barium borophosphate (BaBPO₅) (P3₁21) | r²SCAN | maximum thickness-shear-mode (TSM) coupling coefficient k² 0.8 % | largest thin-film piezoelectric coefficient e_31,f 0.26 C m⁻² | largest piezoelectric energy harvesting (PEH) figure of merit 1.0 GPa
Ca₂Au₂Ga₃Al (Cm), at 2 GPa | r²SCAN | V/N 19.1 Å³ per atom
disilicon dinitride oxide (Si₂ON₂) (Cmc2₁) | HSE06 | formation energy per atom -1.74 eV per atom [measured: formation enthalpy = -887.5 kJ/mol (sinoite, 298.15 K)]
HfZr₂C (R3̄m), (101̄4) slab | r²SCAN | surface energy per unit area 1.77 J/m²
W₃Al₄ (I4/mmm), with the lattice vectors of W₃Si₄ | r²SCAN | lowest zone-center optical phonon frequency (negative if imaginary) 92.13 cm⁻¹
Y₂GeCl₂ (P3̄m1), free-standing 2D crystal, 1L | HSE06+D3 | CBM depth below vacuum 3.91 eV
melilite-type K₂CoV₂O₇ | HSE06 | magnitude of the largest Co magnetic moment within atomic spheres 2.51 Bohr magnetons
CsSn (I4₁/acd) | r²SCAN | B/G 1.75 | v_l 2.17 km/s | shear-wave speed c_s 1.24 km/s | v_m 1.38 km/s | Debye temperature θ_D 113 K | minimal lattice thermal conductivity (k_min) 0.20 W/mK
monoclinic rubidium dihydrogen phosphate (P2₁/c) | r²SCAN | VB1–VB2 splitting 0.00 eV
tin selenide (SnSe) (Fmm2), at 4 GPa | HSE06 | average DOS within approximately ±0.2 eV of the Fermi level 0.083 states/eV per atom
BaPd₂Al (P6₃/mmc) | SevenNet-l3i5 (machine-learned potential) (remark: without LO-TO splitting) | highest Γ-point phonon frequency 287 cm⁻¹
In₄NAs₂Sb (I4̄) | BEEF-vdW | lowest zone-center optical phonon frequency (negative if imaginary) 46.37 cm⁻¹
Fe₅Ni₂ (C2/m) | r²SCAN | ρ 8.15 g/cm3 | formation energy with respect to competing phases 48 meV/atom | E_coh 4.68 eV per atom | D(E_F) 0.80 per eV per atom
La₃CoBi (Cmmm) | r²SCAN+rVV10 | Bader volume averaged over La sites 26.2 Å3 | Bader volume averaged over Co sites 21.2 Å3 | Bader volume averaged over Bi sites 45.5 Å3
aluminum selenide (Al₂Se₃) (Cc), (010) slab | r²SCAN | surface ionization energy 5.95 eV
Rb₃Er(PO₄)₂ (P3̄m1), (101̄0) slab, top layer Rb (out of RbPO), then O, PO (out of RbPO) and 2 O, from the bulk band edges | r²SCAN (remark: 4f levels left out) | surface ionization energy 4.91 eV